Simulation summary

Crystal  Symmetry  Functional  Result
AcAsO3  P21/m  r2SCAN meta-GGA  CB effective mass me* at 12° from the a* direction 1.1 m0; electron effective mass along the b axis 1.3 m0; electron effective mass along a direction 12° from [001] 2.3 m0
tetragonal Al₂Se₂S  #109  r²SCAN+rVV10  me* (∥ ab) 0.37 m0; electron effective mass me* along the c direction 0.52 m0
trigonal magnesium tantalate  #150  r2SCAN meta-GGA  me* (∥ ab) 8.1 m0; electron effective mass me* along the c direction 0.96 m0
rhombohedral Na₄Sc₃UTe₈  #166  r²SCAN+rVV10  me* (∥ ab) 0.56 m0; electron effective mass me* along the c direction 1.1 m0
monoclinic C₂₃H₃₈N₂O  #5  r²SCAN+rVV10  electron effective mass along the b axis 1.1 m0; effective mass mn* for electrons 6° away from the a axis 1.3 m0; effective mass of electrons at an angle of 6° to the normal of the ab plane 2.2 m0
Y2O3  Pbca  r2SCAN meta-GGA  electron m* (∥ a) 1.3 m0; electron effective mass along the b axis 2.2 m0; electron effective mass me* along the c direction 3.4 m0
triclinic C₁₁H₂₁O₂P  #2  r²SCAN+rVV10  electron mass 3° off the [1−11] direction 13 m0; electron mass 14° off the [110] direction 22 m0; electron mass 32° off the [10−1] direction 40 m0
monoclinic Sr₂Mn(CO₃)F₅  #14  r²SCAN+U  CB effective mass me* at 16° from the a* direction 16 m0; electron effective mass along a direction 16° from [001] 18 m0; electron effective mass along the b axis 30 m0
tetragonal Cs₃WH₈  #121  r2SCAN meta-GGA  me* (∥ ab) 2.2 m0; electron effective mass me* along the c direction 2.1 m0
orthorhombic SnB₅O₇F₃  #36  r2SCAN meta-GGA  electron effective mass along the b axis 1.6 m0; electron effective mass me* along the c direction 4.5 m0; electron m* (∥ a) 31 m0
monoclinic NaAgZrS₃  #11  r2SCAN meta-GGA  electron effective mass along the b axis 0.62 m0; electron effective mass me* along the c direction 3.4 m0
C9H9Br3N2O3  P-1  r²SCAN+rVV10  effective mass mn* for electrons 6° away from the a axis 2.9 m0; effective mass of electrons at an angle of 19° to the normal of the ab plane 12 m0
tetragonal CsK₂CdH₅  #140  r2SCAN meta-GGA  me* (∥ ab) 0.60 m0; electron effective mass me* along the c direction 0.59 m0
hexagonal Ca₂CuZn₂P₃  #194  r2SCAN meta-GGA  me* (∥ ab) 0.66 m0; electron effective mass me* along the c direction 0.39 m0
rhombohedral Ca₄N₂HBr  #166  r2SCAN meta-GGA  me* (∥ ab) 0.86 m0; electron effective mass me* along the c direction 1.1 m0
Li4Dy3YS8  R-3m  r2SCAN meta-GGA  me* (∥ ab) 0.46 m0; electron effective mass me* along the c direction 0.57 m0
rhombohedral Cs₂SrU₃S₈  #160  r²SCAN+rVV10  me* (∥ ab) 2.0 m0
triclinic Pb₂(AsF₆)(HF₂)F₂  #2  r²SCAN+rVV10  electron mass 10° off the [1−10] direction 1.6 m0; electron mass 12° off the [110] direction 2.3 m0; conduction-band effective mass normal to the (001) plane 20 m0
orthorhombic CaLaCuTeS₂  #63  r²SCAN+rVV10  electron m* (∥ a) 0.45 m0; electron effective mass me* along the c direction 1.1 m0; electron effective mass along the b axis 2.4 m0
CaAl2Si2-type BaMg2As2  P-3m1  r²SCAN+rVV10  me* (∥ ab) 0.29 m0; electron effective mass me* along the c direction 1.6 m0
triclinic C₁₂H₁₂F₁₂  #2  r²SCAN+rVV10  electron mass 17° off the [01−1] direction 1.6 m0; effective mass mn* for electrons 13° away from the a axis 2.4 m0; electron mass 14° off the [011] direction 4.3 m0
Cs2Rb2KCuSb2  R-3m  r²SCAN+rVV10  me* (∥ ab) 0.27 m0; electron effective mass me* along the c direction 0.20 m0
monoclinic cesium sodium hexacyanoferrate(III)  #14  r2SCAN meta-GGA  CB effective mass me* at 20° from the a* direction 17 m0; electron effective mass along the b axis 45 m0
monoclinic CaY₂F₈  #12  r2SCAN meta-GGA  electron mass 23° off the [101] direction 0.99 m0; electron mass 4° off the [10−1] direction 1.1 m0; electron effective mass along the b axis 1.3 m0
monoclinic C₁₂H₁₄AgN₃O₃S  #7  r²SCAN+rVV10  CB effective mass me* at 10° from the a* direction 1.8 m0; electron effective mass along a direction 10° from [001] 5.7 m0
orthorhombic RbMgAuTe₂  #67  r²SCAN+rVV10  electron effective mass along the b axis 0.39 m0; electron m* (∥ a) 0.43 m0; electron effective mass me* along the c direction 0.46 m0
rhombohedral Li₂HoIO₆  #148  r2SCAN meta-GGA  me* (∥ ab) 1.2 m0; electron effective mass me* along the c direction 0.74 m0
tetragonal Sr₂Cr₂OSe₂F₂  #139  r2SCAN meta-GGA  me* (∥ ab) 0.57 m0
rhombohedral Na₄ZnNp₃N₈  #166  r2SCAN meta-GGA  me* (∥ ab) 2.5 m0; electron effective mass me* along the c direction 37 m0
tetragonal K₃MgCl₅  #140  r²SCAN+rVV10  me* (∥ ab) 0.44 m0; electron effective mass me* along the c direction 0.43 m0
monoclinic Pb₂OsO₅(OH)  #8  r2SCAN meta-GGA  CB effective mass me* at 19° from the a* direction 1.2 m0; electron effective mass along the b axis 3.4 m0; electron effective mass along a direction 19° from [001] 6.2 m0
AgV2O6  C2/c  r2SCAN meta-GGA  electron mass 5° off the [10−1] direction 4.6 m0; electron effective mass along the b axis 10 m0; effective mass of electrons at an angle of 27° to the normal of the ab plane 13 m0